MgFeRh2C [P4/mmm] | r2SCAN | largest spin magnetic moment in an atom-centered sphere: 2.43 Bohr magnetons
Fe4SnSb12 [Im-3] | r2SCAN | largest spin magnetic moment in an atom-centered sphere: 1.72 Bohr magnetons | energy by which the best altermagnetic configuration is favored over the best non-altermagnetic one: -16 meV per magnetic atom
Sr2YbTaO6 [P21/c] | r2SCAN | largest spin magnetic moment in an atom-centered sphere: 0.94 Bohr magnetons | energy by which the best altermagnetic configuration is favored over the best non-altermagnetic one: -0.8 meV per magnetic atom
MnBe2 [P63/mmc] | r2SCAN | largest spin magnetic moment in an atom-centered sphere: 3.08 Bohr magnetons | energy by which the best altermagnetic configuration is favored over the best non-altermagnetic one: -177 meV per magnetic atom
AmOF [R-3m] | r2SCAN | largest spin magnetic moment in an atom-centered sphere: 5.41 Bohr magnetons
Sr2CoN2 [I4/mmm] | r2SCAN | largest spin magnetic moment in an atom-centered sphere: 2.06 Bohr magnetons
Ti5V(PO4)6 [P1] | r²SCAN+U | largest spin magnetic moment in an atom-centered sphere: 1.50 Bohr magnetons
VPd6Te [P4/mmm] | r2SCAN | largest spin magnetic moment in an atom-centered sphere: 1.78 Bohr magnetons
Ni6AlSn [P4/mmm] | r2SCAN | largest spin magnetic moment in an atom-centered sphere: 0.51 Bohr magnetons
Li2NpO4 [Pnma] | r²SCAN+U | largest spin magnetic moment in an atom-centered sphere: 0.94 Bohr magnetons | energy by which the best altermagnetic configuration is favored over the best non-altermagnetic one: -0.4 meV per magnetic atom
AgBi2Cl8 [P-1] | r²SCAN+rVV10 | largest spin magnetic moment in an atom-centered sphere: 0.36 Bohr magnetons
CoGa [C2/m] | r2SCAN | largest spin magnetic moment in an atom-centered sphere: 1.33 Bohr magnetons
Rb2AgMnBr5 [Cmc21] | r²SCAN+U+rVV10 | largest spin magnetic moment in an atom-centered sphere: 4.49 Bohr magnetons | energy by which the best altermagnetic configuration is favored over the best non-altermagnetic one: -8.8 meV per magnetic atom
MgZnNi4O8 [C2/m] | r²SCAN+U | largest spin magnetic moment in an atom-centered sphere: 1.70 Bohr magnetons
La3MoO7 [Cmcm] | r²SCAN+U | largest spin magnetic moment in an atom-centered sphere: 0.55 Bohr magnetons | energy by which the best altermagnetic configuration is favored over the best non-altermagnetic one: -0.5 meV per magnetic atom
FeAsSe [Pmn21] | r2SCAN | largest spin magnetic moment in an atom-centered sphere: 1.16 Bohr magnetons | average spin splitting in the highest 1 eV of occupied states: 0.074 eV | average spin splitting within 1 eV above the conduction band minimum: 0.078 eV | max. current spin polarization P_max: 8 % | energy by which the best altermagnetic configuration is favored over the best non-altermagnetic one: 4.9 meV per magnetic atom
V6RuIr5 [P2/m] | r2SCAN | largest spin magnetic moment in an atom-centered sphere: 0.86 Bohr magnetons | energy by which the best altermagnetic configuration is favored over the best non-altermagnetic one: -17 meV per magnetic atom
Y2FeIr2 [Immm] | r2SCAN | largest spin magnetic moment in an atom-centered sphere: 3.06 Bohr magnetons
Cu2Ru3O8 [C2/m] | r²SCAN+U | largest spin magnetic moment in an atom-centered sphere: 1.08 Bohr magnetons
Tl5NpS5 [P-1] | r²SCAN+rVV10 | largest spin magnetic moment in an atom-centered sphere: 2.41 Bohr magnetons
SrCa4Co2N4 [P4/ncc] | r2SCAN | largest spin magnetic moment in an atom-centered sphere: 1.59 Bohr magnetons | energy by which the best altermagnetic configuration is favored over the best non-altermagnetic one: -0.1 meV per magnetic atom
NaLiNpS3 [P21/m] | r2SCAN | largest spin magnetic moment in an atom-centered sphere: 2.87 Bohr magnetons
Ti5NbZn6 [Immm] | r2SCAN | largest spin magnetic moment in an atom-centered sphere: 0.77 Bohr magnetons
CoSi [Pnma] | r2SCAN | largest spin magnetic moment in an atom-centered sphere: 0.71 Bohr magnetons | energy by which the best altermagnetic configuration is favored over the best non-altermagnetic one: -34 meV per magnetic atom
V4Pt5Au [P4/mmm] | r2SCAN | largest spin magnetic moment in an atom-centered sphere: 1.17 Bohr magnetons
Y4Zn [C2/m] | r2SCAN | largest spin magnetic moment in an atom-centered sphere: 0.14 Bohr magnetons
C22H20Mn2N4O12P2 [P-1] | r²SCAN+rVV10 | largest spin magnetic moment in an atom-centered sphere: 4.11 Bohr magnetons